First-principles data

Calculations on orthorhombic YMgInSn (Pmmm, No. 47) with DFT-r2SCAN yield a shear modulus of 30.7 GPa, a Young modulus of 78.3 GPa, a Poisson coefficient of 0.28, a crystal density of 5.94 g/cm³, a modulus of hydrostatic compression of 57.5 GPa and a universal elastic anisotropy (A_U) of 0.12.